{"formula": "Zr2CN", "sg": "P4mm", "xc": "r²SCAN", "conventional cell volume (Z = 3) [Å³]": 150.8, "volume per atom [Å³]": 12.57}